BaS3 (Aea2) was studied in r²SCAN+rVV10, where its root-mean-square displacement of barium atoms along a at 298 K equals 0.160 Å, its rms vibrational amplitude of Ba in the b direction at 298 K equals 0.144 Å, its 298 K rms displacement ⟨u_c²⟩^(1/2) of barium atoms equals 0.138 Å, its root-mean-square displacement of sulfur atoms along a at 298 K equals 0.165 Å, its rms vibrational amplitude of S in the b direction at 298 K equals 0.152 Å and its 298 K rms displacement ⟨u_c²⟩^(1/2) of sulfur atoms equals 0.150 Å.